Calculated properties

hybrid DFT (HSE06) run on Ni₅Sn (#65) (remark: doubtful) finished: cell volume = 150.1 Å³, number of atoms in the cell = 12
DFT (PBE) run on LuSeF (#63) finished: cell volume (12 atoms) = 254.6 Å³